compound & space group & theory & width of the photon-energy range with hyperbolic dispersion [eV] & average interband contribution to Im(ε) in the 800–2500 nm range \\
\hline
CuMg$_{14}$Sn & P$\bar{6}$m2 & r2SCAN meta-GGA & 0.00 & 80 \\
NiRh$_3$ & I4/mmm & r2SCAN meta-GGA & 0.00 & 90 \\